Simulation summary

At the r2SCAN level, LaNiSi2 (space group R-3m) shows a volume of 18.2 Å3/atom.

At the r2SCAN level, La2Co2In (space group Immm) shows an EFG V_zz (La) of 10.9 ×10²¹ V/m², a La quadrupolar asymmetry parameter η_Q of 0.95, a magnitude of the La quadrupole coupling constant of 54.2 MHz, a highest ν_NQR(La) of 10.5 MHz, an EFG V_zz (Co) of 2.26 ×10²¹ V/m² and a Co quadrupolar asymmetry parameter η_Q of 0.26.